Calculated properties

DFT-r2SCAN predicts that CaLa3Al8 (R3m) has an imaginary part of the interband dielectric function at 0.5 eV of 72, an imaginary part of the interband dielectric function at 0.75 eV of 66, an imaginary part of the interband dielectric function at 1 eV of 47, an imaginary part of the interband dielectric function at 1.25 eV of 37, an imaginary part of the interband dielectric function at 1.5 eV of 36 and an imaginary part of the interband dielectric function at 2 eV of 26.